Computed values

r2SCAN+rVV10 predicts that monoclinic Ta3SBr7 in Cm (evaluated at temperature T = 300 K) has a median speed (heat carriers along the worst direction) of 1.2 km/s and a median lifetime (heat carriers along the worst direction) of 46 ps.
r2SCAN+rVV10 predicts that monoclinic CrSbSe3 in P21/m (evaluated at temperature T = 600 K) has a median speed (heat carriers along the worst direction) of 1.3 km/s and a median lifetime (heat carriers along the worst direction) of 54 ps.
r2SCAN+rVV10 predicts that monoclinic Sn4RbS8 in C2/m (evaluated at temperature T = 600 K) has a median speed (heat carriers along the worst direction) of 1.1 km/s and a median lifetime (heat carriers along the worst direction) of 7.7 ps.
r2SCAN+U gives Fr2Ti2O5 in C2/m (at 600 K) a median speed (heat carriers along the worst direction) of 1.5 km/s and a median lifetime (heat carriers along the worst direction) of 5.4 ps.
DFT-r2SCAN gives Ti2O(PO4)2 in P-1 (at 300 K) a median speed (heat carriers along the worst direction) of 1.2 km/s.
DFT-r2SCAN predicts that α-VNaO3 (evaluated at temperature T = 300 K) has a median speed (heat carriers) of 2.7 km/s.
r2SCAN+U predicts that rhombohedral CrScSr3O6 in R-3c (evaluated at temperature T = 300 K) has a median speed (heat carriers along the worst direction) of 2.5 km/s and a median lifetime (heat carriers along the worst direction) of 8.2 ps.
DFT-r2SCAN predicts that orthorhombic La4O4Se2S in Amm2 (evaluated at temperature T = 300 K) has a median speed (heat carriers along the best direction) of 1.7 km/s and a median lifetime (heat carriers along the best direction) of 6.3 ps.